Computed values

We ran DFT (PBEsol) on HfTlAlAs2 (space group P-4m2) and found that its conventional cell volume (Z = 1) is 130.2 Å³ and its volume per atom is 26.05 Å³.
We ran DFT (PBEsol) on SSeSn (space group Imma) and found that its conventional cell volume is 594.6 Å³ and its number of formula units Z is 8.
When N<sub>7</sub>Sc<sub>5</sub>Y<sub>2</sub> (space group C2/m) is calculated with hybrid DFT (HSE06), the volume of the conventional unit cell is 343.8 Å³ and the number of atoms in the cell is 28.
We ran DFT (r2SCAN) on BaK (space group P-3m1) and found that its unit cell volume is 431.4 Å³ and its number of atoms in the cell is 6.
We ran SCAN on cubic BaZrO3 (space group Pm-3m) and found that its volume of the conventional unit cell (Z = 1) is 74.25 Å³ and its volume per atom is 14.85 Å³.
When Li3Mg2Al7Sb4Te8 (space group P1) is calculated with r²SCAN+rVV10, the unit-cell volume is 721.2 Å³ and the number of atoms in the cell is 24.
We ran DFT (r2SCAN) on Na2RhSb (space group F-43m) and found that its unit cell volume is 301.9 Å³, its number of atoms in the cell is 16 and its volume per atom is 18.87 Å³.
We ran DFT (r2SCAN) on Al<sub>31</sub>N<sub>32</sub>Tl (space group P-43m) and found that its cell volume is 678.4 Å³, its number of formula units Z is 1 and its volume per atom is 10.60 Å³.